compound; symmetry; method; result
monoclinic Cl5CuRbTl; C2/c, #15; r2SCAN+U+rVV10; "nearest neighbours (Cu–Cl) 2.28 Å; nearest neighbours (Tl–Cl) 2.60 Å; nearest neighbours (Rb–Cl) 3.18 Å"
monoclinic FePuRbS3; P21/m, #11; r2SCAN+rVV10; "nearest neighbours (Fe–S) 2.28 Å; nearest neighbours (Pu–S) 2.75 Å; nearest neighbours (Rb–S) 3.32 Å"
rhombohedral AsBi2S; R-3m, #166; r2SCAN+rVV10; "nearest neighbours (Bi–As) 2.95 Å; nearest neighbours (Bi–S) 2.98 Å"
orthorhombic CaMgSi2; Pnma, #62; r2SCAN; "nearest neighbours (Si–Si) 2.33 Å; nearest neighbours (Mg–Si) 2.66 Å; nearest neighbours (Ca–Si) 2.96 Å"
monoclinic HgK2Se2; C2/m, #12; r2SCAN+rVV10; "nearest neighbours (Hg–Se) 2.42 Å; nearest neighbours (K–Se) 3.29 Å"
triclinic BaCu2Sb2Se6; P-1, #2; r2SCAN+rVV10; "nearest neighbours (Cu–Se) 2.38 Å; nearest neighbours (Sb–Se) 2.62 Å; nearest neighbours (Ba–Se) 3.25 Å"
pyrochlore Lu2O7Sn2; -; r2SCAN; "nearest neighbours (Sn–O) 2.04 Å; nearest neighbours (Lu–O) 2.23 Å"
HfAu4Zn3; P4/mmm; r2SCAN; "nearest neighbours (Au–Zn) 2.75 Å; nearest neighbours (Hf–Au) 2.83 Å"